DFT results

monoclinic CrTa$_2$S$_6$ [C2/m, No. 12] / r2SCAN+rVV10 / elastic constant (C11): 46.9 GPa / elastic constant (C12): 19.5 GPa / elastic constant (C13): 41.9 GPa / elastic constant (C22): 166 GPa / elastic constant (C23): 21.2 GPa / elastic constant (C33): 70.1 GPa
orthorhombic Sr$_2$NiIrGa$_4$ [Amm2, No. 38] / r²SCAN / elastic constant (C11): 118 GPa / elastic constant (C12): 69.4 GPa / elastic constant (C13): 35.9 GPa / elastic constant (C22): 141 GPa / elastic constant (C23): 28.8 GPa / elastic constant (C33): 89.9 GPa
Cs2CaCdP2 [P-4m2] / r2SCAN+rVV10 / elastic constant (C11): 57.8 GPa / elastic constant (C12): 16.6 GPa / elastic constant (C13): 17.4 GPa / elastic constant (C33): 38.1 GPa / elastic constant (C44): 12.6 GPa / elastic constant (C66): 29.3 GPa
monoclinic Sr$_3$Au$_2$Ge$_4$ [C2/m, No. 12] / r²SCAN / elastic constant (C44): 35.7 GPa / elastic constant (C55): 42.2 GPa / elastic constant (C66): 33.5 GPa / elastic constant (C15): -11.2 GPa / elastic constant (C25): -16.1 GPa / elastic constant (C35): -16.9 GPa
La2Cu3AuAl4 [P-4m2] / r²SCAN / elastic constant (C11): 154 GPa / elastic constant (C12): 44.2 GPa / elastic constant (C13): 76.1 GPa / elastic constant (C33): 123 GPa / elastic constant (C44): 50.4 GPa / elastic constant (C66): 32.8 GPa
tetragonal Na$_2$LiBe$_2$H$_7$ [P$\bar{4}$2$_1$m, No. 113] / r²SCAN / elastic constant (C11): 49.3 GPa / elastic constant (C12): 21.5 GPa / elastic constant (C13): 13.2 GPa / elastic constant (C33): 55.2 GPa / elastic constant (C44): 16.7 GPa / elastic constant (C66): 23.3 GPa
tetragonal V$_5$Mn$_3$ [P4/mmm, No. 123] / r²SCAN / elastic constant (C11): 222 GPa / elastic constant (C12): -5.0 GPa / elastic constant (C13): -2.7 GPa / elastic constant (C33): 261 GPa / elastic constant (C44): 68.4 GPa / elastic constant (C66): 74.2 GPa
orthorhombic LaY$_2$Ir$_2$PtZn$_3$ [Amm2, No. 38] / r²SCAN / elastic constant (C44): 34.9 GPa / elastic constant (C55): 54.4 GPa / elastic constant (C66): 46.3 GPa
tetragonal LaY$_2$MgO [P4/mmm, No. 123] / r²SCAN / elastic constant (C11): 103 GPa / elastic constant (C12): 56.9 GPa / elastic constant (C13): 34.9 GPa / elastic constant (C33): 127 GPa / elastic constant (C44): 42.5 GPa / elastic constant (C66): 51.7 GPa
orthorhombic AlVMoO$_7$ [Pnma, No. 62] / r²SCAN / elastic constant (C11): 167 GPa / elastic constant (C12): 49.4 GPa / elastic constant (C13): 75.0 GPa / elastic constant (C22): 198 GPa / elastic constant (C23): 54.2 GPa / elastic constant (C33): 97.4 GPa
monoclinic scandium dioxide [C2/m, No. 12] / r²SCAN / elastic constant (C46): 14.7 GPa
tetragonal Zr$_2$Pt$_4$AlSi$_3$ [P$\bar{4}$m2, No. 115] / r²SCAN / elastic constant (C11): 274 GPa / elastic constant (C12): 143 GPa / elastic constant (C13): 147 GPa / elastic constant (C33): 298 GPa / elastic constant (C44): 67.9 GPa / elastic constant (C66): 83.5 GPa